Computed values

At the r2SCAN+U level, Li2YNpF8 (space group I-4) shows an energy above the hull (EAH) of 31 meV atom⁻¹ and a crystal density of 5.36 g cm⁻³.